When As on Si's site next to interstitial O in α-quartz SiO2 (P3221) is calculated with HSE06 (remark: the host may rearrange around As_Si–O_i(-3); As_Si–O_i(-3) may not be converged; shallow levels aren't counted), the lowest stable q is -3 e.